First-principles data

When the indium aluminum arsenide InAl$_2$As$_3$ in P3m1 is calculated with PET-OMAD-S (machine-learned potential), the E$_f$ is -0.3 eV/atom.
When the cesium indium bromide Cs$_2$In$_3$Br$_9$ in P321 is calculated with r2SCAN+rVV10, the E$_f$ is -1.3 eV/atom.